tetragonal PF5 (I4/m, tetragonal) was studied in PBE+D3(BJ), where its conventional cell volume (Z = 2) equals 157.5 Å³.

Within PBEsol, MgSiBi2 (P3m1) is found to have a cell volume V of 132.8 Å³, a number of atoms in the cell of 4 and a volume per atom of 33.20 Å³.

monoclinic Te3Cl2 (P21/c, monoclinic) was studied in PBE+D3(BJ), where its volume of the unit cell (20 atoms) equals 599.9 Å³.

tetragonal AuInTe2 (I-42m, tetragonal) was studied in r²SCAN, where its unit cell volume (16 atoms) equals 558.6 Å³.

orthorhombic MoW3Ir2Cu2 (C222, orthorhombic) was studied in MACE-MPA-0 (machine-learned potential), where its unit cell volume equals 232.5 Å³ and its number of formula units Z equals 2.

tetragonal TaPd (P4/nmm, tetragonal) was studied in r²SCAN+SOC, where its cell volume equals 65.51 Å³ and its number of atoms in the cell equals 4.

hexagonal diamond Sn (P63/mmc, hexagonal) was studied in PET-OMat-S (machine-learned potential), where its cell volume equals 147.2 Å³ and its number of atoms in the cell equals 4.

Within PBEsol, Heusler FeCo2In (Fm-3m, cubic) is found to have a conventional cell volume (Z = 4) of 203.7 Å³.

Within RPBE, trigonal PbGe7 (P3m1, trigonal) is found to have a unit cell volume of 214.7 Å³, a number of atoms in the cell of 8 and a volume per atom of 26.84 Å³.

tetragonal CaCoAsH (P4/nmm, tetragonal) was studied in r²SCAN, where its unit cell volume (8 atoms) equals 118.8 Å³.

Within HSE06+D3, KF (Fm-3m) is found to have a unit cell volume of 146.1 Å³ and a number of formula units Z of 4.

Within r²SCAN, monoclinic ScTaO4 (P21/c, monoclinic) is found to have a unit cell volume of 142.5 Å³ and a number of formula units Z of 2.

CdZn5S3Te3 (P3m1) was studied in LDA, where its cell volume equals 283.0 Å³ and its number of formula units Z equals 1.

V2NbWTe8 (Pmm2) was studied in rVV10, where its volume of the conventional unit cell (12 atoms) equals 323.0 Å³.

Within r²SCAN, orthorhombic Sr3PdP4 (Immm, orthorhombic) is found to have a volume of the unit cell (Z = 2) of 393.8 Å³ and a volume per atom of 24.61 Å³.

Within r²SCAN0, tetragonal CoSb2O6 (P42/mnm, tetragonal) is found to have a cell volume V (Z = 2) of 198.2 Å³ and a volume per atom of 11.01 Å³.

Within PBEsol, cubic antiperovskite Sr3SiO (Pm-3m, cubic) is found to have a cell volume of 123.8 Å³ and a number of atoms in the cell of 5.

Within rVV10, BiAsTe3 (R3m) is found to have a cell volume (hexagonal axes, Z = 3) of 490.0 Å³ and a volume per atom of 32.66 Å³.

Within WC, orthorhombic Pb3VN3 (Cmcm, orthorhombic) is found to have a unit cell volume (28 atoms) of 513.4 Å³.

Within PBEsol, CsRbAuSb (P21/m) is found to have a conventional cell volume of 306.2 Å³, a number of formula units Z of 2 and a volume per atom of 38.28 Å³.

Within MACE-MPA-0 (machine-learned potential), hexagonal TaV2N3 (P-6m2, hexagonal) is found to have a unit cell volume (Z = 1) of 57.19 Å³.

triclinic PdBrCl (P-1, triclinic) was studied in rev-vdW-DF2, where its cell volume equals 152.3 Å³, its number of atoms in the cell equals 6 and its volume per atom equals 25.38 Å³.

orthorhombic InAuSe (Cmme, orthorhombic) was studied in SevenNet-l3i5 (machine-learned potential) (remark: doubtful: it relaxed to a cell whose proportions differ from the given one's by over 8%), where its unit cell volume equals 423.9 Å³ and its number of atoms in the cell equals 12.

Within PBEsol, triclinic Mg5Ta4O15 (P1, triclinic) is found to have a conventional cell volume of 262.8 Å³, a number of atoms in the cell of 24 and a volume per atom of 10.95 Å³.